Calculated properties

| formula | space group | theory | result |
|---|---|---|---|
| Ba8Sn4S15 | Pca21 | PBE+D3 | unit cell volume 6124 Å³; number of formula units Z 8 |
| Sr<sub>4</sub>Sb<sub>2</sub>Se | Cc | r2SCAN+rVV10 | unit cell volume (28 atoms) 938.6 Å³ |
| HfMoN2 | P-6m2 | r2SCAN+SOC | unit cell volume (4 atoms) 42.96 Å³; volume per atom 10.74 Å³ |
| TiSCl | P-3m1 | rev-vdW-DF2 | unit cell volume 119.0 Å³; number of atoms in the cell 6 |
| Co<sub>2</sub>Mn<sub>4</sub>O<sub>11</sub> | C2/c | r2SCAN+U | unit cell volume 611.3 Å³; number of formula units Z 4 |
| AuIn<sub>2</sub> | C2/c | MACE-MPA-0 (machine-learned potential) | unit cell volume (Z = 4) 277.3 Å³ |
| NaLaAuSb | F-43m | DFT (PBEsol) | unit cell volume (16 atoms) 411.2 Å³; volume per atom 25.70 Å³ |
| Nb<sub>2</sub>SnO<sub>6</sub> | C2/m | HSE06 hybrid DFT | unit cell volume (Z = 2) 260.2 Å³; volume per atom 14.45 Å³ |
| Sr<sub>2</sub>CuO<sub>2</sub>I<sub>2</sub> | I4/mmm | PBE+D3(BJ) | unit cell volume (Z = 2) 316.2 Å³; volume per atom 22.59 Å³ |
| Mg<sub>4</sub>Te<sub>3</sub>S | Pm-3m | PET-OMAD-S (machine-learned potential) | unit cell volume 190.5 Å³; number of formula units Z 1 |
| FeRuCo<sub>8</sub>Cu<sub>6</sub> | Fmmm | DFT (PBEsol) | unit cell volume (64 atoms) 706.8 Å³; volume per atom 11.04 Å³ |
| PtTe | R-3m | r2SCAN+rVV10 | unit cell volume (hexagonal axes) 291.2 Å³; number of atoms in the cell 12; volume per atom 24.27 Å³ |